Simulation summary

r²SCAN predicts that orthorhombic La₂PtCu₃ in Imm2 has a unit cell volume (Z = 2) of 253.1 Å³ and a volume per atom of 21.09 Å³.
PBEsol gives Rb2AgTlF6 in C2/m a unit cell volume of 359.6 Å³, a number of atoms in the cell of 20 and a volume per atom of 17.98 Å³.
SCAN+rVV10 predicts that tetragonal Ti₂Rh in I4/mmm has a unit cell volume (6 atoms) of 90.17 Å³ and a volume per atom of 15.03 Å³.
PET-OMAD-S (machine-learned potential) gives tetragonal In₃NSb₂ in I4̄m2 a unit cell volume (12 atoms) of 322.3 Å³.
PET-OMat-S (machine-learned potential) gives tetragonal InBi (indium monobismuthide) in P4/nmm a unit cell volume of 125.7 Å³ and a number of formula units Z of 2.
r²SCAN predicts that tetragonal SrGe₂ (strontium digermanide) in I4₁/amd has a unit cell volume of 305.2 Å³ and a number of formula units Z of 4.
PBEsol gives SrIn2Se4 in I422 a unit cell volume of 395.7 Å³, a number of atoms in the cell of 14 and a volume per atom of 28.27 Å³.
PBE gives FeCuPdNi in Pmm2 a unit cell volume (12 atoms) of 152.6 Å³.
PET-MAD-S 1.6 (machine-learned potential) gives monoclinic MgPbCdSnTe₄ in P2/m a unit cell volume (8 atoms) of 244.6 Å³ and a volume per atom of 30.58 Å³.
EAM (force field) gives orthorhombic Ti₂MoNi in Cmmm a unit cell volume of 124.0 Å³ and a number of formula units Z of 2.
MACE-MPA-0 (machine-learned potential) predicts that tetragonal YMn₂GeSi in I4mm has a unit cell volume (Z = 2) of 163.6 Å³.
r²SCAN predicts that Mg5HgO6 in Amm2 has a unit cell volume (Z = 2) of 289.5 Å³ and a volume per atom of 12.06 Å³.
rVV10 predicts that TaMo2Se6 in Cm has a unit cell volume of 390.4 Å³ and a number of atoms in the cell of 18.
LDA predicts that tetragonal Na₂FBr in P4/mmm has a unit cell volume of 76.97 Å³ and a number of formula units Z of 1.
r²SCAN+rVV10 predicts that triclinic RuC₄O₄F₆ in P1̄ has a unit cell volume of 365.1 Å³ and a number of atoms in the cell of 30.
rev-vdW-DF2 predicts that Lu(NO2)Cl2 in P-1 has a unit cell volume (Z = 2) of 241.1 Å³ and a volume per atom of 20.09 Å³.
r²SCAN+rVV10 predicts that Ga4SnSb2Te in I-42m has a unit cell volume of 463.0 Å³, a number of formula units Z of 2 and a volume per atom of 28.94 Å³.
HSE06+D3 gives tetragonal GaSe (gallium monoselenide) in I4/mcm a unit cell volume of 374.4 Å³ and a number of atoms in the cell of 16.
r²SCAN gives K2AuI3Br2 in P-1 a unit cell volume (8 atoms) of 310.0 Å³.
HSE06 gives orthorhombic perovskite YGaO₃ a unit cell volume (20 atoms) of 218.8 Å³.
r²SCAN predicts that rutile cobaltous fluoride has a unit cell volume of 69.13 Å³ and a number of atoms in the cell of 6.
r²SCAN predicts that SiGe in I-4m2 has a unit cell volume (4 atoms) of 67.54 Å³.
SevenNet-l3i5 (machine-learned potential) predicts that monoclinic PbBiO₂F in P2₁/m has a unit cell volume of 189.9 Å³, a number of atoms in the cell of 10 and a volume per atom of 18.99 Å³.
PBE predicts that LaCuNCl in R3m has a unit cell volume (hexagonal axes, Z = 3) of 282.5 Å³ and a volume per atom of 23.54 Å³.